compound; space group; theory; result
MgGaInSe₂STe; P1; PET-MAD-S 1.6 (machine-learned potential); unit cell volume (7 atoms) 195.3 Å³
LuSc3Au4Sn4; P-43m; GGA-PBE; "conventional cell volume 281.1 Å³; number of atoms in the cell 12; volume per atom 23.42 Å³"
MoTi₂N₃; I4/mmm; PET-OMAD-S (machine-learned potential); conventional cell volume (Z = 2) 114.1 Å³
Cs2AgYI6; Fm-3m; SevenNet-l3i5 (machine-learned potential); "volume of the unit cell (Z = 4) 1810 Å³; volume per atom 45.25 Å³"
Ag₂HgSnS₂Se₂; Fmm2; rVV10; "unit cell volume (Z = 4) 881.3 Å³; volume per atom 27.54 Å³"
ZrNb2MoN4; Cm; PET-OMat-S (machine-learned potential); volume of the conventional unit cell (Z = 2) 179.1 Å³
Sc₂In₂Al₃GaO₁₂; R3; SevenNet-0 (machine-learned potential); "unit cell volume (hexagonal axes) 634.1 Å³; number of formula units Z 3"
KCrS2; R-3m; r²SCAN; volume of the unit cell (hexagonal axes, 12 atoms) 245.0 Å³